{"compound": "tetragonal LaIrGe", "space_group": "I4₁md, No. 109", "method": "r²SCAN", "ħω_p [eV]": 2.3, "root mean square electron velocity on the Fermi surface [×10⁶ m/s]": 0.39, "logarithmic moment ωln of the Eliashberg function [meV]": 8.9, "coupling-weighted RMS phonon energy [meV]": 12, "product λ⟨ω²⟩ of electron-phonon coupling strength and mean-square phonon energy [meV²]": 51, "λ-weighted median phonon energy [meV]": 8.5}
{"compound": "BaSrCuGeSi2", "space_group": "Fmmm", "method": "r²SCAN", "Drude plasma frequency in the a direction [eV]": 1.8, "ħω_p,b [eV]": 1.2, "c-axis plasma frequency [eV]": 1.8}
{"compound": "tetragonal TaMoC", "space_group": "P4/nmm, No. 129", "method": "r²SCAN", "ħω_p [eV]": 6.0, "root mean square electron velocity on the Fermi surface [×10⁶ m/s]": 0.54, "logarithmic moment ωln of the Eliashberg function [meV]": 19, "coupling-weighted RMS phonon energy [meV]": 32, "product λ⟨ω²⟩ of electron-phonon coupling strength and mean-square phonon energy [meV²]": 1200, "λ-weighted median phonon energy [meV]": 16}
{"compound": "tetragonal Hf₂Ag", "space_group": "I4/mmm, No. 139", "method": "r²SCAN", "ħω_p [eV]": 3.7, "root mean square electron velocity on the Fermi surface [×10⁶ m/s]": 0.53, "DOS at EF summed over both spin channels [per eV per atom]": 0.37, "Eliashberg coupling constant λ": 0.20, "transport electron-phonon coupling constant": 0.20, "median phonon energy weighted by α_tr²F(ω)/ω [meV]": 11}
{"compound": "Y6MgAl5", "space_group": "Cmmm", "method": "r²SCAN", "ħω_p [eV]": 3.0, "root mean square electron velocity on the Fermi surface [×10⁶ m/s]": 0.47, "DOS at EF summed over both spin channels [per eV per atom]": 0.36, "Eliashberg coupling constant λ": 0.19, "transport electron-phonon coupling constant": 0.21, "median phonon energy weighted by α_tr²F(ω)/ω [meV]": 15}
{"compound": "Ti2GaN", "space_group": "P63/mmc", "method": "r²SCAN", "ħω_p [eV]": 3.8, "root mean square electron velocity on the Fermi surface [×10⁶ m/s]": 0.41, "DOS at EF summed over both spin channels [per eV per atom]": 0.41, "Eliashberg coupling constant λ": 0.30, "transport electron-phonon coupling constant": 0.32, "median phonon energy weighted by α_tr²F(ω)/ω [meV]": 31}
{"compound": "β-ZrSi", "space_group": "Cmcm", "method": "r²SCAN", "Drude plasma frequency in the a direction [eV]": 3.4, "ħω_p,b [eV]": 3.6, "c-axis plasma frequency [eV]": 4.0}
{"compound": "YNiAl", "space_group": "P-62m", "method": "r²SCAN", "ħω_p [eV]": 4.1, "root mean square electron velocity on the Fermi surface [×10⁶ m/s]": 0.39, "DOS at EF summed over both spin channels [per eV per atom]": 0.78, "Eliashberg coupling constant λ": 0.55, "transport electron-phonon coupling constant": 0.58, "median phonon energy weighted by α_tr²F(ω)/ω [meV]": 16}
{"compound": "rhombohedral Sr₂Pd₃Ag", "space_group": "R3̄m, No. 166", "method": "r²SCAN", "ħω_p [eV]": 4.0, "root mean square electron velocity on the Fermi surface [×10⁶ m/s]": 0.58, "logarithmic moment ωln of the Eliashberg function [meV]": 11, "coupling-weighted RMS phonon energy [meV]": 12, "product λ⟨ω²⟩ of electron-phonon coupling strength and mean-square phonon energy [meV²]": 24, "λ-weighted median phonon energy [meV]": 11}
{"compound": "tetragonal TaW₃", "space_group": "P4/mmm, No. 123", "method": "PBEsol+SOC", "ħω_p [eV]": 6.6, "root mean square electron velocity on the Fermi surface [×10⁶ m/s]": 0.83, "logarithmic moment ωln of the Eliashberg function [meV]": 18, "coupling-weighted RMS phonon energy [meV]": 20, "product λ⟨ω²⟩ of electron-phonon coupling strength and mean-square phonon energy [meV²]": 72, "λ-weighted median phonon energy [meV]": 20}
{"compound": "orthorhombic LaPdIn₂", "space_group": "Cmcm, No. 63", "method": "r²SCAN", "ħω_p [eV]": 3.3, "root mean square electron velocity on the Fermi surface [×10⁶ m/s]": 0.34, "logarithmic moment ωln of the Eliashberg function [meV]": 8.5, "coupling-weighted RMS phonon energy [meV]": 10, "product λ⟨ω²⟩ of electron-phonon coupling strength and mean-square phonon energy [meV²]": 80, "λ-weighted median phonon energy [meV]": 8.8}
{"compound": "LaAlSi2", "space_group": "P-3m1", "method": "r²SCAN", "Drude plasma frequency in the a direction [eV]": 4.5, "c-axis plasma frequency [eV]": 1.5}